DFT results

Al₂AsSb in No. 115 was studied in PBEsol, where its polycrystalline shear wave velocity equals 2.890 km s⁻¹ and its Debye temperature from elastic constants equals 323.6 K.
Within PET-OMAD-S (machine-learned potential), IrPd3 in Pm-3m is found to have a polycrystalline shear wave velocity of 2.523 km s⁻¹ and a Debye temperature from elastic constants of 346.2 K.
SrGaSnH in P3m1 (-0.8% biaxial strain in the (0001) plane) was studied in PBEsol, where its polycrystalline shear wave velocity equals 2.518 km s⁻¹ and its Debye temperature from elastic constants equals 299.9 K.
MoPt in No. 51 was studied in PBEsol, where its polycrystalline shear wave velocity equals 3.110 km s⁻¹ and its Debye temperature from elastic constants equals 419.5 K.
Within PBEsol, CaLa in No. 123 is found to have a polycrystalline shear wave velocity of 1.724 km s⁻¹ and a Debye temperature from elastic constants of 171.7 K.
KNa in No. 221 was studied in PBEsol, where its polycrystalline shear wave velocity equals 1.522 km s⁻¹ and its Debye temperature from elastic constants equals 135.8 K.
Within PBEsol, BaAlGeH in P3m1 (+0.8% uniaxial strain along [0001]) is found to have a polycrystalline shear wave velocity of 2.880 km s⁻¹ and a Debye temperature from elastic constants of 343.7 K.
Within PBEsol, InAl₃As₄ in No. 160 is found to have a polycrystalline shear wave velocity of 2.885 km s⁻¹ and a Debye temperature from elastic constants of 330.9 K.
Al2AsP in R3m (1 + 1 superlattice) was studied in PBEsol, where its polycrystalline shear wave velocity equals 3.724 km s⁻¹ and its Debye temperature from elastic constants equals 442.8 K.
Within PBE, Ti₂NbB₆ in No. 166 is found to have a polycrystalline shear wave velocity of 6.707 km s⁻¹ and a Debye temperature from elastic constants of 1061 K.
Within PBEsol, CuAu-ordered Ga₂SbAs in No. 115 is found to have a polycrystalline shear wave velocity of 2.546 km s⁻¹ and a Debye temperature from elastic constants of 285.8 K.
Cd3HgS4 in P-43m was studied in PBEsol, where its polycrystalline shear wave velocity equals 1.748 km s⁻¹ and its Debye temperature from elastic constants equals 200.9 K.